DFT results

Crystal, Symmetry, Case, Method, Result, experimental value
Y₃As₂S, "Immm, no. 71", -, r²SCAN, energy above the convex hull 0.0 meV/atom; atomization energy per atom 5.52 eV atom⁻¹; electronic DOS g(EF) 0.25 per eV per atom; bare linear specific-heat coefficient γb 3.48 mJ/(mol K²); ρ_calc 5.28 g/cm³, -
La₃CuGeS₇, "P6₃, no. 173", -, r²SCAN, constant-volume heat capacity at 50 K 78 J/(mol K); constant-volume heat capacity at 100 K 169 J/(mol K); constant-volume heat capacity at 200 K 250 J/(mol K); constant-volume heat capacity at 298 K 274 J/(mol K); constant-volume heat capacity at 600 K 293 J/(mol K); constant-volume heat capacity at 1000 K 296 J/(mol K), -
Th3P4-type Th₃Sb₄, -, -, r2SCAN+rVV10, S_vib at 50 K 47.6 J/(mol K); S_vib at 100 K 129.5 J/(mol K); S_vib at 200 K 238.0 J/(mol K); S_vib at 298 K 305.2 J/(mol K); S_vib at 600 K 426.3 J/(mol K); S_vib at 1000 K 514.5 J/(mol K), -
SnTeSe, "Pnma, no. 62", -, r2SCAN+rVV10, energy above the convex hull 85 meV/atom; atomization energy per atom 3.12 eV atom⁻¹; electronic DOS g(EF) 0.12 per eV per atom; bare linear specific-heat coefficient γb 0.87 mJ/(mol K²); ρ_calc 5.65 g/cm³; spin-orbit-corrected formation energy per atom -0.232 eV atom⁻¹, -
La₄YTe₇, "Cm, no. 8", -, r2SCAN+rVV10, energy above the convex hull 31 meV/atom; atomization energy per atom 5.04 eV atom⁻¹; electronic DOS g(EF) 0.17 per eV per atom; bare linear specific-heat coefficient γb 4.7 mJ/(mol K²); ρ_calc 6.01 g/cm³; spin-orbit-corrected formation energy per atom -1.803 eV atom⁻¹, -
Sr₃AgAu₃, "C2/m, no. 12", -, r²SCAN, energy above the convex hull 18 meV/atom; atomization energy per atom 3.34 eV atom⁻¹; electronic DOS g(EF) 0.50 per eV per atom; bare linear specific-heat coefficient γb 8.33 mJ/(mol K²); ρ_calc 8.21 g/cm³; spin-orbit-corrected formation energy per atom -0.696 eV atom⁻¹, -
V₂Ta₃W₂C₇, "R3m, no. 160", -, PBEsol+DMFT, electronic specific heat coefficient 19.96 mJ/(mol K²), -
BaPdIn₅, "P4/mmm, no. 123", -, r²SCAN, energy above the convex hull 116 meV/atom; atomization energy per atom 3.02 eV atom⁻¹; electronic DOS g(EF) 0.39 per eV per atom; bare linear specific-heat coefficient γb 6.37 mJ/(mol K²); ρ_calc 7.30 g/cm³, -
MgCd4S5, I-4m2, -, PET-OMAD-S (machine-learned potential), lowest q = 0 optical phonon frequency ν_opt (minus sign if imaginary) 41.32 cm⁻¹; orientation-averaged linear thermal expansion coefficient αL(300 K) 2.769 ppm/°C; mean Gruneisen parameter ⟨γ⟩ (300 K) 0.311; Cp at 300 K 229.8 J/(mol K); entropy at 298.15 K 352.8 J/(mol K), -
LaSn2Bi, P4/mmm, -, r2SCAN+rVV10, energy above the convex hull 58 meV/atom; atomization energy per atom 4.02 eV atom⁻¹; electronic DOS g(EF) 0.58 per eV per atom; bare linear specific-heat coefficient γb 5.52 mJ/(mol K²); ρ_calc 8.51 g/cm³; spin-orbit-corrected formation energy per atom -0.595 eV atom⁻¹, -
TiTaSi, P4/nmm, -, PBEsol+DMFT, electronic specific heat coefficient 4.842 mJ/(mol K²), -
SrNiAuZn, "R3m, no. 160", -, PBEsol+DMFT, electronic specific heat coefficient 4.652 mJ/(mol K²), -
RhNi₃, "P6₃/mmc, no. 194", "(0001) facet, 8.2-Å-thick slab", PBEsol+DMFT, electronic specific heat coefficient 59.84 mJ/(mol K²), -
Co₃Zn, "P6̄m2, no. 187", "(112̄0) facet, 6.3-Å-thick slab", PBEsol+DMFT, electronic specific heat coefficient 125.00 mJ/(mol K²), -
CsLi₂BS₃, "Pnma, no. 62", -, r²SCAN, S_vib at 50 K 35.0 J/(mol K); S_vib at 100 K 78.4 J/(mol K); S_vib at 200 K 148.4 J/(mol K); S_vib at 298 K 201.6 J/(mol K); S_vib at 600 K 310.1 J/(mol K); S_vib at 1000 K 396.2 J/(mol K), -
ErCoC, "P4₂/mmc, no. 131", "+1.6% uniaxial deformation along [100], cell otherwise fixed", PBEsol+DMFT, electronic specific heat coefficient 16.110 mJ/(mol K²), -
ScGa3S6, P-31m, -, "r2SCAN+rVV10, quasi-harmonic to first order, at constant pressure, with the electrons' part, if any", r2SCAN-calculated heat capacity Cp at 300 K 223 J/(mol K), -
Zn₂SnSiN₄, "I4̄, no. 82", -, r²SCAN, constant-volume heat capacity at 50 K 19.2 J/(mol K); constant-volume heat capacity at 100 K 55.2 J/(mol K); constant-volume heat capacity at 200 K 104.8 J/(mol K); constant-volume heat capacity at 298 K 138.4 J/(mol K); constant-volume heat capacity at 600 K 179.2 J/(mol K); constant-volume heat capacity at 1000 K 191.2 J/(mol K), -
ScCuGe₂, "Cmcm, no. 63", -, r²SCAN, energy above the convex hull 180 meV/atom; atomization energy per atom 4.27 eV atom⁻¹; electronic DOS g(EF) 0.31 per eV per atom; bare linear specific-heat coefficient γb 2.88 mJ/(mol K²); ρ_calc 6.20 g/cm³, -
MgInN, P4/nmm, -, "PET-MAD, harmonic, at constant volume, on a structure that the potential relaxed and DFT didn't", "constant-volume heat capacity CV at 298 K (MLIP, harmonic approximation) 60.3 J/(mol K)", -
V₂IrC, "R3̄m, no. 166", -, r²SCAN, energy above the convex hull 33 meV/atom; atomization energy per atom 6.62 eV atom⁻¹; electronic DOS g(EF) 0.75 per eV per atom; bare linear specific-heat coefficient γb 7.12 mJ/(mol K²); ρ_calc 11.13 g/cm³; spin-orbit-corrected formation energy per atom -0.599 eV atom⁻¹, -
B3 magnesium telluride (MgTe), -, -, r2SCAN+rVV10, S_vib at 50 K 13.6 J/(mol K); S_vib at 100 K 30.8 J/(mol K); S_vib at 200 K 57.6 J/(mol K); S_vib at 298 K 75.6 J/(mol K); S_vib at 600 K 109.2 J/(mol K); S_vib at 1000 K 134.6 J/(mol K), MgTe (phase not stated): standard entropy = 74.5 J/(mol K) (298 K)
V₃Te, "Pm3̄n, no. 223", -, PBEsol, lowest q = 0 optical phonon frequency ν_opt (minus sign if imaginary) 122.3 cm⁻¹; orientation-averaged linear thermal expansion coefficient αL(300 K) 8.225 ppm/°C; mean Gruneisen parameter ⟨γ⟩ (300 K) 1.798; Cp at 300 K 93.32 J/(mol K); entropy at 298.15 K 104.80 J/(mol K), -
CrV₂MoO₆, "R3, no. 146", -, r2SCAN+U, constant-volume heat capacity at 50 K 12 J/(mol K); constant-volume heat capacity at 100 K 56 J/(mol K); constant-volume heat capacity at 200 K 140 J/(mol K); constant-volume heat capacity at 298 K 186 J/(mol K); constant-volume heat capacity at 600 K 230 J/(mol K); constant-volume heat capacity at 1000 K 242 J/(mol K), -